Simulation summary

- PtAu3H (space group R3m): r2SCAN root-mean-square band velocity at E_F 11.15 10⁵ m/s, unscreened plasma frequency along a 8.03 eV, intraband plasma frequency for b-axis polarisation 8.03 eV, unscreened plasma frequency along c 6.78 eV
- AcI2Br (space group Cmcm): r2SCAN+rVV10 formation energy -2.0 eV/atom
- Li2InGaSe2Te2 (space group P1): HSE06 density ρ 4.542 g/cm3, mean NN distance 2.528 Å, lattice parameter a 7.388 Å, lattice constant b 7.411 Å, lattice parameter c 8.686 Å
- Sc2Mn2Ge2C (space group C2/m): r2SCAN (ρλ)_max (worst transport axis) 86.3 ×10⁻¹⁶ Ω m²